First-principles data

Crystal & Symmetry & Method & Unit cell volume (3 atoms) [Å³] \\
\hline
AgBi$_{2}$ & P$\bar{3}$m1 & PBEsol+D3 & 79.76 \\